First-principles data

Within r2SCAN meta-GGA, orthorhombic Fe-Pt compound Fe2Pt [Immm, #71] is found to have a magnetisation of 1.88 T and a spin polarisation at Fermi level of -54 %.